First-principles data

| Formula | Space group | Method | Result |
|---|---|---|---|
| Pt6Cu5Al | #65 | r2SCAN meta-GGA | real relative permittivity (n² − k²) at 633 nm -6.3; imaginary part of the dielectric constant at a wavelength of 633 nm 16 |
| Pd4AgAl5 | P4/mmm | r2SCAN meta-GGA | formation energy from the elements -0.7 eV atom⁻¹ |